DFT results

compound & space group & system & functional & remark & result \\
\hline
Cu$_2$SiSe$_2$S & Cmc2$_1$ & - & r2SCAN & - & average phonon frequency of the Cu atoms 120 cm-1; average phonon frequency of the Si atoms 343 cm-1; average phonon frequency of the Se atoms 165 cm-1; average phonon frequency of the S atoms 271 cm-1 \\
InCu3O2 & R-3m & - & MACE-MPA-0 (machine-learned potential) & - & wavenumber of the lowest-lying optical phonon at the Brillouin zone centre (negative if imaginary) 37.41 cm-1 \\
MgNaPO$_4$ & Pnma & - & r2SCAN shifted to the HSE06 gap & - & n$_a$(589 nm) 1.58; RI at 589 nm (along b) 1.57; index of refraction for c-polarized light (589 nm) 1.59 \\
ordered Sr$_{0.5}$Ca$_{0.5}$LaAgS$_3$ & Pm & - & HSE06 & - & volume 24.5 Å³/atom \\
Ag$_2$CuMg$_4$ & R$\bar{3}$m & - & r2SCAN & - & ρλ figure of merit along the worst transport axis 21.3 ×10⁻¹⁶ Ω m² \\
Cu(001)/C(110) (diamond type) interface & - & - & r2SCAN+rVV10 with HSE06 band edges & - & Schottky barrier to the conduction band 4.00 eV \\
ordered NaIn$_{0.5}$Ga$_{0.5}$Se$_2$ & I$\bar{4}$ & - & BEEF-vdW & - & calculated lowest direct bandgap 1.721 eV \\
ZnSr$_2$S$_3$ & Pnma & Li-for-Sr substitution, Wyck. 4c, x/a = 0.24, y/b = 0.25, z/c = 0.96 & r2SCAN with HSE06 band edges & further charges may be stable & ZPL of the conduction-band-to-defect transition (initial charge state 0) 2.85 eV; E$_{rel}$ (e⁻ capture at q = 0) 0.65 eV; average vibrational quantum for electron capture by a centre of charge 0 26 meV; lower-bound Huang-Rhys factor for capture of an electron by the defect with charge 0 25.1; classical barrier for nonradiative electron capture in the 0 charge state 1.87 eV; vertical emission energy for radiative electron capture by the 0 state 2.20 eV \\
Ga$_2$AsP(112) [zincblende (110)]/CdZnTe$_2$(100) [zincblende (110)] interface & - & - & r2SCAN+rVV10 with HSE06 band edges & - & valence band offset (film relative to the substrate) 0.11 eV; conduction band offset (film relative to the substrate) 0.34 eV \\
Cd$_2$HgTe$_3$ & Cmc2$_1$ & - & strained cells' stresses (r2SCAN+rVV10) & - & longitudinal elastic constant supplied to AMSET 60 GPa \\
RuTaO5 & Cc & - & r2SCAN & - & largest atomic magnetic moment 1.11 Bohr magnetons; net magnetization 0.00 T \\
Zn$_3$PdSr$_4$ & Pmm2 & - & r2SCAN & - & calculated energy gap 0.00 eV \\